DFT results

r2SCAN+rVV10 with HSE06 band edges run on 1L-ZrSeS/1L-W0.5Mo0.5Se2 finished: electron barrier from the lower sheet into the upper = -1.137 eV
r2SCAN+rVV10 with HSE06 band edges run on HfSeS on PdSe2 finished: electron barrier from the lower sheet into the upper = -0.974 eV
r2SCAN+rVV10 with HSE06 band edges run on CF on MoSi2N4 finished: electron barrier from the lower sheet into the upper = -0.608 eV